monoclinic AuSn (P2$_1$/m) was studied in r2SCAN, where its average phonon frequency of the Au atoms equals 68 cm^-1 and its average phonon frequency of the Sn atoms equals 92 cm^-1.
Within dielectric-dependent PBE0, the GaN–Al$_{0.7}$Ca$_{0.3}$O$_{1.35}$ interface (remark: a learned potential made the glass) is found to have a computed electronic band gap of the insulating layer of 6.87 eV.
monoclinic Ba$_2$VSe$_4$ (P2$_1$/m) was studied in r2SCAN+rVV10, where its average phonon frequency of the Ba atoms equals 77 cm^-1, its average phonon frequency of the V atoms equals 272 cm^-1 and its average phonon frequency of the Se atoms equals 121 cm^-1.
Within r2SCAN, Cr5Rh6Ge (Immm) is found to have an electron occupation of the 4p subshell per germanium atom of 2.8 and a centre of gravity of the occupied Ge 4p states with respect to the Fermi energy of -4.47 eV.
Within r2SCAN, tetragonal KBC$_4$N$_4$ (I4$_1$/a) is found to have a r.m.s. amplitude of thermal vibration of N along the c-axis at T = 298 K of 0.212 Å and a root-mean-square displacement of nitrogen perpendicular to the c axis at 298 K of 0.199 Å.
Within MACE-MPA-0 (machine-learned potential), orthorhombic Hf$_3$GeC (Cmcm) (on the lattice of Hf3SiC) is found to have a frequency of the lowest Γ-point optical mode (negative values denote imaginary frequencies) of 81.09 cm^-1.
Within r2SCAN+rVV10, orthorhombic Hg$_2$CdTe$_2$S (Cmc2$_1$) is found to have an electron occupation of the 5d subshell per mercury atom of 10, a DOS-weighted average of E − E$_{VBM}$ over occupied Hg 5d states of -6.75 eV, an electron occupation of the 4d subshell per cadmium atom of 10, a DOS-weighted average of E − E$_{VBM}$ over occupied Cd 4d states of -8.42 eV, an electron occupation of the 5s subshell per tellurium atom of 1.9 and a DOS-weighted average of E − E$_{VBM}$ over occupied Te 5s states of -11.04 eV.
Holes in tetragonal CsSbClF$_3$ (I$\bar{4}$2m) was studied in HSE06+SOC, where its 900 K Seebeck coefficient when doped to 1e+18 carriers per cubic centimeter equals 691 μV K⁻¹, its 900 K Seebeck coefficient when doped to 1e+19 carriers per cubic centimeter equals 492 μV K⁻¹, its 900 K Seebeck coefficient when doped to 1e+20 carriers per cubic centimeter equals 292 μV K⁻¹ and its 900 K Seebeck coefficient when doped to 1e+21 carriers per cubic centimeter equals 78 μV K⁻¹.
NbV3Ga2 (C2/m) was studied in r2SCAN, where its resistivity × MFP, worst axis equals 23.9 ×10⁻¹⁶ Ω m².
monoclinic Rb$_2$UOs$_3$O$_{12}$ (C2) was studied in r2SCAN, where its PDOS(E$_F$) of uranium 6d orbitals per eV per atom of U equals 0.044, its PDOS(E$_F$) of uranium 5f orbitals per eV per atom of U equals 0.33, its PDOS(E$_F$) of osmium 5d orbitals per eV per atom of Os equals 0.98 and its PDOS(E$_F$) of oxygen 2p orbitals per eV per atom of O equals 0.20.
Within PBEsol, tetragonal Fe$_5$Co$_2$Sn (I4/mmm) is found to have an elastic stiffness constant C$_{13}$ of 174.7 GPa, an elastic stiffness constant C$_{33}$ of 196.9 GPa, an elastic stiffness constant C$_{44}$ of 126.3 GPa, a maximum atom-resolved spin moment of 2.459 Bohr magnetons, a Poisson's ratio (Voigt–Reuss–Hill average) of 0.350 and a longitudinal wave speed c$_L$ in a polycrystal of 5.439 km s⁻¹.
Within strained cells' levels (r2SCAN, without spin-orbit coupling), monoclinic Te$_2$Se (C2) (temperature: 900, bands: hse06, carriers: electrons, doping: 19) is found to have a deformation potential Ξ of the conduction band of 2.4 eV.
Within optB88-vdW, orthorhombic CuGeO3 (Pmma) (+3% shear strain between [001] and [100]) is found to have a density of states N(E) averaged over approximately E$_F$ ± 0.2 eV of 0.294 states/eV per atom, a DOS spin polarization near E$_F$ of -41.77 % and a maximum atom-resolved spin moment of 0.555 Bohr magnetons.
Within PBEsol, hexagonal La$_3$CuSiSe$_7$ (P6$_3$) is found to have a formation energy from the elements of -1.5 eV/atom.
HfTiN2 (I41/amd) was studied in r2SCAN, where its one-dimensional rms displacement of Hf atoms at 0 K equals 0.026 Å, its one-dimensional rms displacement of Ti atoms at 0 K equals 0.042 Å and its one-dimensional rms displacement of N atoms at 0 K equals 0.050 Å.
rhombohedral Sc$_6$PuO$_{12}$ (R$\bar{3}$) was studied in r2SCAN+U, where its electron occupation of the 3d subshell per scandium atom equals 1.2, its DOS-weighted average of E − E$_{VBM}$ over occupied Sc 3d states equals -2.89 eV, its electron occupation of the 6d subshell per plutonium atom equals 1.6, its DOS-weighted average of E − E$_{VBM}$ over occupied Pu 6d states equals -3.99 eV, its electron occupation of the 5f subshell per plutonium atom equals 4.7 and its DOS-weighted average of E − E$_{VBM}$ over occupied Pu 5f states equals -2.01 eV.
triclinic C$_{14}$H$_{32}$Cl$_8$Fe$_2$N$_4$O$_6$ (P$\bar{1}$) was studied in r2SCAN+rVV10 shifted to the HSE06 gap, where its optical absorption edge at 1 μm⁻¹ (direct transitions only) equals 3.44 eV, its computed onset–gap separation (E$_{onset}$ − E$_{gap}$) equals 0.03 eV, its optical absorption edge at 10 μm⁻¹ (direct transitions only) equals 3.99 eV, its α at 589 nm (direct transitions only) equals 0.00 per μm and its ideal solar conversion efficiency of a 0.5 micron thick PV cell without phonon-assisted absorption equals 0.6 %.
tetragonal YCuZnGa$_2$ (I$\bar{4}$m2) was studied in r2SCAN, where its reflectivity at 450 nm equals 46 %, its reflectivity at 550 nm equals 47 %, its reflectivity at 633 nm equals 49 % and its reflectivity at 650 nm equals 49 %.
A self-trapped hole in monoclinic V$_2$O$_5$ (Cc) was studied in r2SCAN, where its polaron binding energy equals 0.35 eV, its height of the level above the top of the valence band equals 1.15 eV and its lattice distortion energy equals 0.80 eV.
CaMg5Ga2 (Immm) was studied in r2SCAN, where its unsigned quadrupole coupling constant (QCC) of Ga equals 8.85 MHz and its highest-frequency Ga NQR line equals 4.57 MHz.
Within r2SCAN+rVV10, trigonal CsCaBiCl$_6$ (P312) is found to have a cell volume per atom of 36 Å3/atom.
Within r2SCAN, V6C2N (P-31m) is found to have a ξ$_0$ (clean limit, r2SCAN) of 787 nm, a London magnetic penetration depth of the defect-free crystal from r2SCAN of 70 nm, a r2SCAN-calculated λ × mean-squared phonon energy of 573 meV² and an ω$_{log}$ of 31.6 meV.
Tungsten at the titanium position (W$_{\mathrm{Ti}}$) in monoclinic ZrTiSe$_4$ (P2/m) (1 in 4) was studied in HISS, where its density of states N(E) averaged over approximately E$_F$ ± 0.4 eV equals 0.148 states/eV per atom.
Within r2SCAN, HfTi3O8 (P-1) (at 600 K) is found to have a phonon thermal conductivity of 2.6 W m⁻¹ K⁻¹, a phonon thermal conductivity of the isotopically pure crystal of 2.6 W m⁻¹ K⁻¹, a κ$_{lat}$ (grain size 100 nm) of 2.5 W m⁻¹ K⁻¹, a lattice thermal diffusivity of 0.70 mm²/s, a volumetric heat capacity at constant volume of 3.71 MJ/(m³ K) and a heat-capacity-weighted anharmonic linewidth (% of frequency) of 6.7.